formula & symmetry & method & result \\
\hline
lead copper neptunium oxide Pb₂CuNpO₆ & C2/m & r2SCAN & me* along c 2.8 mₑ; effective mass of electrons along the crystallographic b axis 3.2 mₑ \\
scandium sulfide Sc₂S₃ & R3̄m & r²SCAN+rVV10 & in-plane electron effective mass m*ab 0.76 mₑ; me* along c 1.2 mₑ \\
sodium protactinium tantalum nitride Na₂PaTaN₄ & P2/m & r2SCAN & effective mass of electrons along the crystallographic b axis 0.36 mₑ; electron mass 8° off the a-axis 1.1 mₑ; electron effective mass me* at 8° from the (001) normal 5.0 mₑ \\
CdAlAsSe & R3m & r²SCAN+rVV10 & in-plane electron effective mass m*ab 0.13 mₑ; me* along c 0.12 mₑ \\
uranium tin bromide USnBr₆ & P1̄ & r²SCAN+rVV10 & electron mass 4° off the a-axis 40 mₑ \\
NaBiMgBr6 & P-31c & r²SCAN+rVV10 & in-plane electron effective mass m*ab 0.76 mₑ; me* along c 6.5 mₑ \\
Cs2NiU3O12 & R-3m & r²SCAN+U & in-plane electron effective mass m*ab 34 mₑ \\
Cs2V4O9 & P42/m & r²SCAN+U & in-plane electron effective mass m*ab 28 mₑ; me* along c 25 mₑ \\
SrThAs2 & R-3m & r²SCAN+rVV10 & in-plane electron effective mass m*ab 0.29 mₑ; me* along c 0.30 mₑ \\
cesium potassium vanadium sulfide CsKVS₃ & C2/m & r²SCAN+rVV10 & me* at 16° from the (100) plane normal 1.6 mₑ; electron effective mass at 16° from the c axis 4.2 mₑ; effective mass of electrons along the crystallographic b axis 6.9 mₑ \\
Ba₃Tm₂O₅Cl₂ & I4/mmm & r2SCAN & in-plane electron effective mass m*ab 0.50 mₑ; me* along c 0.82 mₑ \\
Ba₄Fe₂WMoO₁₂ & C2 & r²SCAN+U & effective mass of electrons along the crystallographic b axis 0.95 mₑ; me* at 18° from the (100) plane normal 2.8 mₑ; electron effective mass at 18° from the c axis 8.3 mₑ \\
Li₂BaSiO₄ & P6₃cm & r2SCAN & in-plane electron effective mass m*ab 0.53 mₑ; me* along c 0.48 mₑ \\
scheelite ErCrO₄ & - & r²SCAN+U & in-plane electron effective mass m*ab 1.7 mₑ; me* along c 6.9 mₑ \\
magnesium gallium bromide Mg₃Ga₂Br₈ & C2/m & r²SCAN+rVV10 & electron m* at 22° relative to [101] 0.41 mₑ; effective mass of electrons along the crystallographic b axis 0.67 mₑ; electron m* at 21° relative to [101̄] 1.2 mₑ \\
C₇H₁₃O₈N & P1 & r²SCAN+rVV10 & electron effective mass me* (14° off the b-axis) 2.5 mₑ; me* at 16° from the (100) plane normal 7.6 mₑ \\
rubidium rhodium oxide Rb₄RhO₄ & I4/m & r2SCAN & me* along c 40 mₑ \\
LiCuSe & Pnma & r2SCAN & electron effective mass along a 0.18 mₑ; effective mass of electrons along the crystallographic b axis 0.20 mₑ; me* along c 0.29 mₑ \\
PrAgOSe & P4/nmm & r2SCAN & in-plane electron effective mass m*ab 0.28 mₑ; me* along c 0.35 mₑ \\
cerium copper scandium sulfide Ce₂CuScS₅ & Cmc2₁ & r2SCAN & electron effective mass along a 0.98 mₑ; me* along c 1.3 mₑ; effective mass of electrons along the crystallographic b axis 2.1 mₑ \\
magnesium cadmium zinc oxide Mg₆CdZnO₈ & P4/mmm & r2SCAN & in-plane electron effective mass m*ab 0.30 mₑ; me* along c 0.31 mₑ \\
strontium lanthanum protactinium nitride Sr₂La₃PaN₆ & C2/m & r2SCAN & electron mass 11° off the a-axis 0.46 mₑ; electron effective mass me* at 11° from the (001) normal 0.62 mₑ; effective mass of electrons along the crystallographic b axis 1.4 mₑ \\
cesium magnesium bismuth antimonide Cs₂Mg₂BiSb & P4mm & r²SCAN+rVV10 & in-plane electron effective mass m*ab 0.24 mₑ; me* along c 1.1 mₑ \\
silver platinum indium oxide AgPtInO₄ & Imma & r2SCAN & effective mass of electrons along the crystallographic b axis 0.38 mₑ; me* along c 0.46 mₑ; electron effective mass along a 0.67 mₑ \\
lead oxide PbO & Imm2 & r²SCAN+rVV10 & effective mass of electrons along the crystallographic b axis 0.27 mₑ; electron effective mass along a 0.33 mₑ; me* along c 0.48 mₑ \\
Ruddlesden–Popper NaNdTiO₄ & P4/nmm & r2SCAN & in-plane electron effective mass m*ab 0.61 mₑ \\
cesium barium lead selenide Cs₂BaPb₂Se₄ & C2/m & r²SCAN+rVV10 & effective mass of electrons along the crystallographic b axis 0.18 mₑ; conduction-band effective mass normal to the (001) plane 0.58 mₑ; electron effective mass along a 2.4 mₑ \\
RbAmPS₄ & P2₁/m & r²SCAN+rVV10 & effective mass of electrons along the crystallographic b axis 0.53 mₑ; effective electron mass m*e (∥ [101̄]) 0.80 mₑ; electron m* at 23° relative to [101] 1.1 mₑ \\
KBiP₄O₁₂ & P2₁ & r2SCAN & electron m* at 6° relative to [101̄] 1.7 mₑ; effective mass of electrons along the crystallographic b axis 2.4 mₑ; electron m* at 11° relative to [101] 4.9 mₑ \\
lithium palladium neptunium sulfide Li₃PdNp₂S₆ & C2/m & r2SCAN & effective mass of electrons along the crystallographic b axis 5.6 mₑ; electron effective mass m* parallel to the reciprocal axis a* 8.3 mₑ; me* along c 19 mₑ \\
Ba2ZnGe2O7 & P-421m & r2SCAN & in-plane electron effective mass m*ab 0.38 mₑ; me* along c 0.44 mₑ \\